DFT results

compound  space group  method  heat of formation [eV atom⁻¹]
monoclinic Pb$_{2}$Cd$_{2}$Sn$_{4}$Te$_{7}$S  Cm  PBEsol  -0.3